Task: estimate the DFT (r2SCAN) result for ScMnNiGe2 (space group I-4m2).
Answer: elastic shear modulus 50.3 GPa, elastic modulus (E) 132 GPa, Poisson's ratio σ 0.31, mass per unit volume 6.40 g cm⁻³, incompressibility K 114 GPa and elastic anisotropy (universal index) 0.07

Task: estimate the r2SCAN+rVV10 result for Sr2OTe (space group P4/nmm).
Answer: elastic shear modulus 21 GPa and elastic modulus (E) 56 GPa

Q: What does r2SCAN+U give for Fe15O16 (space group P1)?
A: The elastic shear modulus is 54 GPa and the elastic modulus (E) is 144 GPa.

Q: What does DFT (r2SCAN) give for V2Mo3Cr2 (space group C2/m)?
A: The elastic shear modulus is 110 GPa, the elastic modulus (E) is 273 GPa, the Poisson's ratio σ is 0.24, the mass per unit volume is 8.28 g cm⁻³, the incompressibility K is 172 GPa and the elastic anisotropy (universal index) is 0.26.

Q: What does DFT (r2SCAN) give for NaClO4·H2O (space group C2/c)?
A: The elastic shear modulus is 7.4 GPa, the elastic modulus (E) is 19.2 GPa, the Poisson's ratio σ is 0.30, the mass per unit volume is 2.15 g cm⁻³, the incompressibility K is 15.5 GPa and the elastic anisotropy (universal index) is 1.2.
When NaClO4·H2O (C2/c) is measured, the density is 2.02 g/cm³ (given as specific gravity).

Task: estimate the DFT (r2SCAN) result for Y4Mg3 (space group I4/mmm).
Answer: elastic shear modulus 22.6 GPa, elastic modulus (E) 57.5 GPa, Poisson's ratio σ 0.27, mass per unit volume 3.50 g cm⁻³, incompressibility K 41.7 GPa and elastic anisotropy (universal index) 4.7

Task: estimate the DFT (r2SCAN) result for Sc2Co3Cu (space group R-3m).
Answer: elastic shear modulus 53.3 GPa, elastic modulus (E) 141 GPa, Poisson's ratio σ 0.32, mass per unit volume 6.51 g cm⁻³, incompressibility K 128 GPa and elastic anisotropy (universal index) 0.89

Task: estimate the DFT (r2SCAN) result for PaOsAl2 (space group P2_1/m).
Answer: elastic shear modulus 60 GPa and elastic modulus (E) 158 GPa

Task: estimate the r2SCAN+rVV10 result for Sb2Se2S (space group Pnma).
Answer: elastic shear modulus 14 GPa and elastic modulus (E) 35 GPa

Task: estimate the DFT (r2SCAN) result for perovskite yttrium scandate.
Answer: elastic shear modulus 89.5 GPa, elastic modulus (E) 230 GPa, Poisson's ratio σ 0.29, mass per unit volume 4.93 g cm⁻³, incompressibility K 176 GPa and elastic anisotropy (universal index) 0.15
When YScO3 (Pnma) is measured, the density is 4.931 g/cm³ (perovskite, from unit-cell volume).

Q: What does DFT (r2SCAN) give for Ag6ZnSb (space group P4/mmm)?
A: The elastic shear modulus is 17.8 GPa, the elastic modulus (E) is 50.1 GPa, the Poisson's ratio σ is 0.41, the mass per unit volume is 9.65 g cm⁻³, the incompressibility K is 92.9 GPa and the elastic anisotropy (universal index) is 4.0.

Q: What does DFT (r2SCAN) give for Sr2CaF6 (space group Immm)?
A: The elastic shear modulus is 37 GPa and the elastic modulus (E) is 96 GPa.